First-principles data

FePt3Ni8 (P2/m)
functional: SevenNet-l3i5 (machine-learned potential)
volume of the conventional unit cell (12 atoms): 145.5 Å³